Computed values

1. BaSr2Zn2 (space group C2/m, #12): r2SCAN magnetic moment at the Ba site 0.08 μ_B
2. RbGeVI6 (space group P312, #149): r2SCAN+U+rVV10 magnetic moment at the V site 2.05 μ_B, magnetic moment at the I site -0.03 μ_B
3. Ce2UPu3P6 (space group C2/m, #12): r2SCAN magnetic moment at the Ce site 0.79 μ_B, magnetic moment at the U site 2.20 μ_B
4. Ti3NbO8 (space group P2/m, #10): r2SCAN+U magnetic moment at the Nb site 0.07 μ_B
5. V2CrFe (space group P4/mmm, #123): r2SCAN magnetic moment at the V site -1.43 μ_B, magnetic moment at the Cr site 1.74 μ_B, magnetic moment at the Fe site 2.20 μ_B
6. Nb6InSn (space group Pm-3): r2SCAN magnetic moment at the Nb site 0.10 μ_B
7. Sc2TiMnSi2 (space group P-4m2, #115): r2SCAN magnetic moment at the Sc site -0.15 μ_B, magnetic moment at the Ti site -0.89 μ_B, magnetic moment at the Mn site 3.12 μ_B
8. Ti2NbV (space group F-43m, #216): r2SCAN magnetic moment at the Nb site 0.33 μ_B, magnetic moment at the V site -2.01 μ_B
9. UCl2F2 (space group C2/m, #12): r2SCAN+rVV10 magnetic moment at the U site 1.54 μ_B
10. Sr2NiZn2P3 (space group P63/mmc): r2SCAN magnetic moment at the Ni site 0.18 μ_B
11. Co5Ir (space group Pmmn, #59): r2SCAN magnetic moment at the Ir site 0.83 μ_B
12. La2PuTaN5 (space group Cmc21, #36): r2SCAN magnetic moment at the Pu site 3.63 μ_B
13. ScInCrF6 (space group C2, #5): r2SCAN+U magnetic moment at the Cr site 3.12 μ_B
14. Hf3Co8Pd (space group R3m): r2SCAN magnetic moment at the Pd site 0.10 μ_B
15. TiMnRh2 (space group P4/mmm, #123): r2SCAN magnetic moment at the Ti site -0.12 μ_B, magnetic moment at the Mn site 3.97 μ_B, magnetic moment at the Rh site 0.51 μ_B
16. PuMoF6 (space group C2/m, #12): r2SCAN+U magnetic moment at the Pu site 4.50 μ_B, magnetic moment at the Mo site 1.71 μ_B
17. KPbVCl6 (space group P312): r2SCAN+U+rVV10 magnetic moment at the V site 1.77 μ_B
18. Ba2CuGa3 (space group Pmm2): r2SCAN magnetic moment at the Cu site 0.04 μ_B
19. TlPuO3(SeO3) (space group P1): r2SCAN magnetic moment at the Pu site 0.98 μ_B
20. NbFePd4 (space group Cmmm): r2SCAN magnetic moment at the Nb site -0.45 μ_B, magnetic moment at the Fe site 3.04 μ_B
21. CuSb3(PO4)6 (space group R3, #146): r2SCAN magnetic moment at the Cu site 1.15 μ_B
22. KSr3PtO6 (space group R-3c): r2SCAN magnetic moment at the Pt site 0.30 μ_B, magnetic moment at the O site 0.10 μ_B
23. Cu3GeO4 (space group I-42m, #121): r2SCAN+U magnetic moment at the O site 0.06 μ_B
24. Fe13Co2 (space group C2/m, #12): r2SCAN magnetic moment at the Co site 1.94 μ_B
25. Ce2ONS (space group P3m1, #156): r2SCAN magnetic moment at the N site -0.06 μ_B
26. Tl2AgGdI6 (space group P-3): r2SCAN+rVV10 magnetic moment at the Gd site 7.01 μ_B
27. KCeCu2P2 (space group P-3m1, #164): r2SCAN magnetic moment at the Ce site 0.89 μ_B
28. Sc2VO5 (space group Pna21, #33): r2SCAN+U magnetic moment at the V site 0.74 μ_B
29. K2MnCl4 (space group P21/c): r2SCAN+U+rVV10 magnetic moment at the Mn site 4.32 μ_B
30. Tl4CdPu3O12 (space group Im-3m): r2SCAN+U magnetic moment at the Pu site 2.01 μ_B
31. Cs6NpO6 (space group R-3, #148): r2SCAN magnetic moment at the Np site 1.05 μ_B, magnetic moment at the O site -0.05 μ_B
32. Ni6PdPt5 (space group Immm): r2SCAN magnetic moment at the Pd site 0.33 μ_B